When half-Heusler ScAuSn in F-43m is calculated with full matrix elements in PBEsol, on HSE06's bands, the full-matrix-element hole mobility is 720 cm2/V·s.